DFT results

| Crystal | Symmetry | Functional | Remark | Result | measured |
|---|---|---|---|---|---|
| ZrGeO4 | I41/a | r2SCAN meta-GGA | - | hole mass in the heaviest direction 25.4 mₑ; holes' distance to the next band at their edge 0.00 eV; electrons' least distance to the next band, among the states near their edge 0.35 eV; holes' least distance to the next band, among the states near their edge 0.00 eV | - |
| rhombohedral ordered In0.5Ga0.5Se | R3m | r2SCAN+rVV10 | - | hole mass in the heaviest direction 1.67 mₑ; holes' distance to the next band at their edge 0.97 eV; electrons' least distance to the next band, among the states near their edge 1.80 eV; holes' least distance to the next band, among the states near their edge 0.88 eV; mean mass of the heavier carrier 0.33 mₑ | - |
| cubic LiYPdSn | F-43m | r2SCAN+rVV10 | - | hole mass in the heaviest direction 0.26 mₑ; holes' distance to the next band at their edge 0.95 eV; electrons' least distance to the next band, among the states near their edge 1.91 eV; holes' least distance to the next band, among the states near their edge 0.33 eV; complexity factor of the electrons 15.7 | - |
| half-Heusler ZrCoBi | - | r2SCAN+rVV10 | - | hole mass in the heaviest direction 1.26 mₑ; holes' distance to the next band at their edge 0.00 eV; electrons' least distance to the next band, among the states near their edge 0.95 eV; holes' least distance to the next band, among the states near their edge 0.00 eV; mean mass of the heavier carrier 1.37 mₑ | - |
| monoclinic Nb2S4IBr3 | Cm | r2SCAN+rVV10 | or more | hole mass in the heaviest direction 50 mₑ | - |
| HgAs2O6 | P-31m | r2SCAN+rVV10 | - | hole mass in the heaviest direction 1.30 mₑ; holes' distance to the next band at their edge 0.00 eV; electrons' least distance to the next band, among the states near their edge 3.88 eV; holes' least distance to the next band, among the states near their edge 0.00 eV; distance from the electrons' edge to the other spin's 0.00 eV; distance from the holes' edge to the other spin's 0.00 eV | - |
| hexagonal MgS (magnesium sulphide) | P63/mmc | r2SCAN+rVV10 | - | hole mass in the heaviest direction 0.99 mₑ; holes' distance to the next band at their edge 0.93 eV; electrons' least distance to the next band, among the states near their edge 0.00 eV; holes' least distance to the next band, among the states near their edge 0.81 eV | - |
| zinc-blende ZnTe | - | r2SCAN meta-GGA | - | hole mass in the heaviest direction 0.503 mₑ; holes' distance to the next band at their edge 0.00 eV | hole mass 0.6 m_e (zincblende) |
| orthorhombic LiGe2N3 | Cmc21 | r2SCAN meta-GGA | - | hole mass in the heaviest direction 6.05 mₑ; holes' distance to the next band at their edge 0.06 eV; electrons' least distance to the next band, among the states near their edge 1.86 eV; holes' least distance to the next band, among the states near their edge 0.00 eV | - |
| triclinic Pb6B10O21 | P-1 | r2SCAN meta-GGA | - | hole mass in the heaviest direction 14.65 mₑ; holes' distance to the next band at their edge 0.36 eV; electrons' least distance to the next band, among the states near their edge 0.53 eV; holes' least distance to the next band, among the states near their edge 0.24 eV; distance from the electrons' edge to the other spin's 0.00 eV; distance from the holes' edge to the other spin's 0.00 eV | - |
| rhombohedral CaCdO2 | R-3m | r2SCAN meta-GGA | - | hole mass in the heaviest direction 1.68 mₑ; holes' distance to the next band at their edge 0.00 eV; electrons' least distance to the next band, among the states near their edge 4.24 eV; holes' least distance to the next band, among the states near their edge 0.00 eV | - |
| AgI | Pc | r2SCAN+D4 | or more | hole mass in the heaviest direction 50 mₑ | - |
| monoclinic NiCr2Se2S2 | C2/m | r2SCAN meta-GGA | - | hole mass in the heaviest direction 2.64 mₑ; holes' distance to the next band at their edge 0.56 eV; electrons' least distance to the next band, among the states near their edge 0.17 eV; holes' least distance to the next band, among the states near their edge 0.34 eV | - |
| rhombohedral Sn3Se2I2 | R-3m | r2SCAN meta-GGA | - | hole mass in the heaviest direction 0.32 mₑ; holes' distance to the next band at their edge 1.35 eV; electrons' least distance to the next band, among the states near their edge 0.72 eV; holes' least distance to the next band, among the states near their edge 1.11 eV; mean electron mass within the layers in r2SCAN 0.30 mₑ | - |
| molybdomenite (lead selenite) | - | r2SCAN meta-GGA | - | hole mass in the heaviest direction 6.765 mₑ; holes' distance to the next band at their edge 0.55 eV; mean mass of the heavier carrier 1.79 mₑ; ratio of the heavier carrier's mean mass to the lighter one's 3.32 | - |
| YInF6 | Pmn21 | r2SCAN+rVV10 | or more | hole mass in the heaviest direction 50 mₑ | - |
| demicheleite-(Br) (bismuth sulfide bromide) | - | r2SCAN+rVV10 | - | hole mass in the heaviest direction 2.38 mₑ; holes' distance to the next band at their edge 0.33 eV; electrons' least distance to the next band, among the states near their edge 0.00 eV; holes' least distance to the next band, among the states near their edge 0.00 eV; mean mass of the heavier carrier 1.54 mₑ; ratio of the heavier carrier's mean mass to the lighter one's 3.07 | - |
| orthorhombic Cs2ZrO3 (caesium zirconate) | Cmcm | r2SCAN+rVV10 | - | hole mass in the heaviest direction 10.35 mₑ; holes' distance to the next band at their edge 0.10 eV; electrons' least distance to the next band, among the states near their edge 0.53 eV; holes' least distance to the next band, among the states near their edge 0.00 eV; distance from the electrons' edge to the other spin's 0.00 eV; distance from the holes' edge to the other spin's 0.00 eV | - |
| hexagonal ZrBr2 (zirconium dibromide) | P63/mmc | r2SCAN meta-GGA | - | hole mass in the heaviest direction 3.70 mₑ; holes' distance to the next band at their edge 0.10 eV; electrons' least distance to the next band, among the states near their edge 0.37 eV; holes' least distance to the next band, among the states near their edge 0.00 eV; mean mass of the heavier carrier in r2SCAN 0.67 mₑ; contrast between the electrons' and the holes' directions in r2SCAN 7.7 | - |
| tetragonal La2ZnO4 | I4/mmm | r2SCAN meta-GGA | or more | hole mass in the heaviest direction 50 mₑ | - |